Calculated properties

compound	space group	functional	result
Ni₈Al₂Si	P4/mmm	r²SCAN	cell volume V (Z = 1) 124.1 Å³
Pb₂Zn₃S₅	R3m	HSE	volume of the unit cell (hexagonal axes) 753.0 Å³; number of formula units Z 3
HfPtPd₂	I4/mmm	optB86b-vdW	unit cell volume (Z = 2) 127.8 Å³
Mn2CrPd6	Fmmm	GGA-PBEsol	unit cell volume 514.2 Å³; number of formula units Z 4
BaCaRu2Ge2	P4mm	r²SCAN	conventional cell volume 141.7 Å³; number of formula units Z 1; volume per atom 23.61 Å³
MnNi6As	P4/mmm	r²SCAN	volume of the unit cell 89.84 Å³; number of atoms in the cell 8
ZrRuCoGa	F4̄3m	GGA-PBEsol	cell volume 228.4 Å³; number of formula units Z 4
PbZn₂Se₃	Immm	LDA	unit cell volume 258.9 Å³; number of atoms in the cell 12; volume per atom 21.58 Å³
NiPd₂Te₄	C2/m	r²SCAN	unit cell volume (Z = 2) 311.8 Å³; volume per atom 22.27 Å³
Zn2SSe	P-4m2	GGA-PBE	volume of the unit cell (4 atoms) 87.02 Å³; volume per atom 21.75 Å³
Au₁₀InSn	C2/m	r²SCAN	cell volume (24 atoms) 438.3 Å³
NaTh₂S₃	R3̄m	r²SCAN	volume of the unit cell (hexagonal axes) 432.2 Å³; number of formula units Z 3; volume per atom 24.01 Å³
NaPt₂Te₃	R3̄m	vdW-DF2	unit-cell volume (hexagonal axes, Z = 6) 1125 Å³
V₅AuC₂	Immm	GFN1-xTB (tight binding)	cell volume V (Z = 2) 170.9 Å³
Ir₂AgCuAl₂	P4mm	r²SCAN	unit-cell volume (12 atoms) 168.9 Å³
AgTaN₂	I4̄2d	r²SCAN	unit cell volume 238.1 Å³; number of formula units Z 4